Calculations on orthorhombic B2O3 [Pbcn] (temperature: 300, bands: hse06, carriers: electrons, doping: 19) with AMSET (r2SCAN's bands fitted to HSE06's, with spin-orbit coupling) yield an n-type Seebeck coefficient S (10¹⁹ cm⁻³, 300 K, AMSET) of -235 uV/K, a peak n-type thermoelectric power factor S²σ at 300 K along the most favorable axis, from AMSET of 8.3 μW/(cm K²) and an n-type power factor anisotropy at 300 K (AMSET, best-axis peak over worst-axis value at the same doping) of 1.6.